Simulation summary

## Y$_2$Ni$_2$Sn (Immm, #71)
PBEsol+DMFT results
Sommerfeld constant: 7.765 mJ/(mol K²)

## Nd$_5$CuBi$_3$ (P6$_3$/mcm, #193)
r2SCAN+rVV10 results
energy above the convex hull: 19 meV per atom
density of states at the Fermi level: 0.85 per eV per atom
bare linear specific-heat coefficient γ$_b$: 18.09 mJ/(mol K²)
crystallographic density D$_x$: 9.05 g/cm³
net moment of the non-4f electrons: 0.93 μB per formula unit
E$_{form}$ (SOC): -0.840 eV per atom

## LaRh6SiSb3 (P-6m2)
DFT-r2SCAN results
energy above the convex hull: 7 meV per atom
cohesive energy: 5.19 eV per atom
density of states at the Fermi level: 0.57 per eV per atom
bare linear specific-heat coefficient γ$_b$: 14.7 mJ/(mol K²)
crystallographic density D$_x$: 9.95 g/cm³
E$_{form}$ (SOC): -0.740 eV per atom

## InHf2Te4 (P2/m)
r2SCAN+rVV10 results
energy above the convex hull: 76 meV per atom
cohesive energy: 4.48 eV per atom
density of states at the Fermi level: 0.37 per eV per atom
bare linear specific-heat coefficient γ$_b$: 6.09 mJ/(mol K²)
crystallographic density D$_x$: 7.32 g/cm³
E$_{form}$ (SOC): -0.755 eV per atom

## CrTi$_4$Se$_8$ (C2/m, #12)
DFT-r2SCAN results
energy above the convex hull: 0.0 meV per atom
cohesive energy: 4.52 eV per atom
density of states at the Fermi level: 0.37 per eV per atom
bare linear specific-heat coefficient γ$_b$: 11.3 mJ/(mol K²)
crystallographic density D$_x$: 5.31 g/cm³

## Ca$_5$Ni$_9$P$_7$ (P$\bar{6}$, #174)
DFT-r2SCAN results
energy above the convex hull: 75 meV per atom
cohesive energy: 4.46 eV per atom
density of states at the Fermi level: 0.60 per eV per atom
bare linear specific-heat coefficient γ$_b$: 29.4 mJ/(mol K²)
crystallographic density D$_x$: 4.85 g/cm³

## ScPdSi2 (Cmcm)
DFT-r2SCAN results
energy above the convex hull: 69 meV per atom
cohesive energy: 5.09 eV per atom
density of states at the Fermi level: 0.31 per eV per atom
bare linear specific-heat coefficient γ$_b$: 2.96 mJ/(mol K²)
crystallographic density D$_x$: 5.25 g/cm³

## AgAu$_4$ (Immm, #71)
DFT-r2SCAN results
energy above the convex hull: 8 meV per atom
cohesive energy: 3.35 eV per atom
density of states at the Fermi level: 0.25 per eV per atom
bare linear specific-heat coefficient γ$_b$: 2.90 mJ/(mol K²)
crystallographic density D$_x$: 17.05 g/cm³
E$_{form}$ (SOC): -0.038 eV per atom

## ErVO4 (I41/a)
DFT-r2SCAN results
S$_{vib}$(50 K): 6.6 J/(mol K)
S$_{vib}$(100 K): 27.6 J/(mol K)
S$_{vib}$(200 K): 73.8 J/(mol K)
S$_{vib}$(298 K): 113.4 J/(mol K)
S$_{vib}$(600 K): 200.4 J/(mol K)
S$_{vib}$(1000 K): 272.4 J/(mol K)

## CoInSb (F$\bar{4}$3m, #216)
PBEsol+DMFT results
Sommerfeld constant: 5.766 mJ/(mol K²)

## CaCoSn (P4/nmm)
PBEsol+DMFT results
Sommerfeld constant: 16.266 mJ/(mol K²)

## Ba$_2$HgBi$_2$ (Cmc2$_1$, #36)
r2SCAN+rVV10 results
energy above the convex hull: 23 meV per atom
cohesive energy: 2.97 eV per atom
density of states at the Fermi level: 0.006 per eV per atom
bare linear specific-heat coefficient γ$_b$: 0.065 mJ/(mol K²)
crystallographic density D$_x$: 7.60 g/cm³
E$_{form}$ (SOC): -0.924 eV per atom

## Hf$_2$NbMn$_3$ (Amm2, #38)
DFT-r2SCAN results
energy above the convex hull: 45 meV per atom
cohesive energy: 4.91 eV per atom
density of states at the Fermi level: 0.87 per eV per atom
bare linear specific-heat coefficient γ$_b$: 12.24 mJ/(mol K²)
crystallographic density D$_x$: 10.08 g/cm³
E$_{form}$ (SOC): -0.101 eV per atom

## VAu$_4$ (Fmmm, #69)
PBEsol+DMFT results
Sommerfeld constant: 18.885 mJ/(mol K²)

## Cu$_5$Al$_2$Te$_7$ (C2, #5)
r2SCAN+rVV10 results
energy above the convex hull: 10 meV per atom
cohesive energy: 3.51 eV per atom
density of states at the Fermi level: 0.52 per eV per atom
bare linear specific-heat coefficient γ$_b$: 17.4 mJ/(mol K²)
crystallographic density D$_x$: 5.78 g/cm³
E$_{form}$ (SOC): -0.243 eV per atom

## Ba$_4$Bi$_3$CuO$_{12}$ (I4/mmm, #139)
r2SCAN+U results
energy above the convex hull: 9 meV per atom
density of states at the Fermi level: 0.06 per eV per atom
bare linear specific-heat coefficient γ$_b$: 2.8 mJ/(mol K²)
crystallographic density D$_x$: 7.76 g/cm³
E$_{form}$ (SOC): -1.897 eV per atom

## Mo$_3$Au$_5$ (Cmmm, #65)
PBEsol+DMFT results
Sommerfeld constant: 25.032 mJ/(mol K²)

## V$_5$Te$_8$ (C2/m, #12)
r2SCAN+rVV10 results
energy above the convex hull: 17 meV per atom
cohesive energy: 3.99 eV per atom
density of states at the Fermi level: 0.39 per eV per atom
bare linear specific-heat coefficient γ$_b$: 12.0 mJ/(mol K²)
crystallographic density D$_x$: 6.57 g/cm³
E$_{form}$ (SOC): -0.551 eV per atom

## amorphous Ta80Pb20 oxide
r2SCAN+rVV10 results
remark: a learned potential made the glass
S$_{vib}$(300 K): 2.74 k_B per atom
zero-point energy: 67.2 meV per atom

## Y4RuGa12 (Im-3m), temperature: 1530, phases: both
DFT-r2SCAN results
crystal-to-liquid enthalpy change ΔH at 1530 K by ab initio MD: 369 kJ/mol
first-principles MD volume change ΔV/V$_{cryst}$ on going from the crystalline to the molten state at 1530 K: 8.8 %
ρ$_{liq}$ (1530 K, AIMD): 5.72 g/cm³
average atomic diffusion coefficient in the melt at 1530 K from ab initio molecular dynamics: 2.8 10⁻⁵ cm²/s
electronic density of states at the Fermi level of the liquid at 1530 K from ab initio molecular dynamics: 0.50 per eV and atom
DFT-MD volume of the crystalline solid at 1530 K: 20.29 Å3/atom

## LaYAl$_6$ (P$\bar{6}$m2, #187)
DFT-r2SCAN results
energy above the convex hull: 15 meV per atom
cohesive energy: 4.16 eV per atom
density of states at the Fermi level: 0.33 per eV per atom
bare linear specific-heat coefficient γ$_b$: 6.16 mJ/(mol K²)
crystallographic density D$_x$: 3.85 g/cm³

## Zr$_2$MoAu (P4/mmm, #123), +0.75% shear strain between [100] and [001]
PBEsol+DMFT results
Sommerfeld constant: 7.264 mJ/(mol K²)

## Mo$_4$Al$_{17}$ (C2/c, #15)
DFT-r2SCAN results
energy above the convex hull: 9 meV per atom
cohesive energy: 4.26 eV per atom
density of states at the Fermi level: 0.24 per eV per atom
bare linear specific-heat coefficient γ$_b$: 11.8 mJ/(mol K²)
crystallographic density D$_x$: 4.38 g/cm³

## Sr$_2$GaNbO$_6$ (I4/m, #87)
DFT-r2SCAN results
C$_V$,m at 50 K: 35 J/(mol K)
C$_V$,m at 100 K: 93 J/(mol K)
C$_V$,m at 200 K: 165 J/(mol K)
C$_V$,m at 298 K: 199 J/(mol K)
C$_V$,m at 600 K: 234 J/(mol K)
C$_V$,m at 1000 K: 244 J/(mol K)

## AgCuAl$_2$Te$_4$ (I$\bar{4}$2m, #121)
r2SCAN+rVV10 results
S$_{vib}$(50 K): 56.0 J/(mol K)
S$_{vib}$(100 K): 130.4 J/(mol K)
S$_{vib}$(200 K): 240.0 J/(mol K)
S$_{vib}$(298 K): 313.6 J/(mol K)
S$_{vib}$(600 K): 448.0 J/(mol K)
S$_{vib}$(1000 K): 549.6 J/(mol K)

## V$_4$ZnC$_2$P (P$\bar{6}$m2, #187)
DFT-r2SCAN results
energy above the convex hull: 59 meV per atom
cohesive energy: 5.45 eV per atom
density of states at the Fermi level: 0.40 per eV per atom
bare linear specific-heat coefficient γ$_b$: 7.52 mJ/(mol K²)
crystallographic density D$_x$: 5.87 g/cm³

## Y$_2$Pt$_5$Cu$_2$Ga (P4/mbm, #127)
DFT-r2SCAN results
energy above the convex hull: 32 meV per atom
cohesive energy: 5.60 eV per atom
density of states at the Fermi level: 0.25 per eV per atom
bare linear specific-heat coefficient γ$_b$: 5.9 mJ/(mol K²)
crystallographic density D$_x$: 13.53 g/cm³
E$_{form}$ (SOC): -0.846 eV per atom

## Nb2AuGa (P4/mmm)
DFT-r2SCAN results
energy above the convex hull: 74 meV per atom
cohesive energy: 5.05 eV per atom
density of states at the Fermi level: 0.61 per eV per atom
bare linear specific-heat coefficient γ$_b$: 5.72 mJ/(mol K²)
crystallographic density D$_x$: 11.14 g/cm³
E$_{form}$ (SOC): -0.294 eV per atom

## MgNiP (P4/nmm, #129)
DFT-r2SCAN results
standard entropy at 298.15 K: 79.38 J/(mol K)

## WV$_2$S$_5$Te (Cm, #8), on the lattice of WMo2S5Te
PBEsol+DMFT results
Sommerfeld constant: 35.685 mJ/(mol K²)

## Ca$_2$IrZn$_2$ (Immm, #71)
DFT-r2SCAN results
energy above the convex hull: 34 meV per atom
cohesive energy: 3.25 eV per atom
density of states at the Fermi level: 0.43 per eV per atom
bare linear specific-heat coefficient γ$_b$: 5.05 mJ/(mol K²)
crystallographic density D$_x$: 6.32 g/cm³
E$_{form}$ (SOC): -0.392 eV per atom

## Hf2IrZn (P21/m)
DFT-r2SCAN results
energy above the convex hull: 0.0 meV per atom
cohesive energy: 6.02 eV per atom
density of states at the Fermi level: 0.43 per eV per atom
bare linear specific-heat coefficient γ$_b$: 4.04 mJ/(mol K²)
crystallographic density D$_x$: 14.02 g/cm³
E$_{form}$ (SOC): -0.700 eV per atom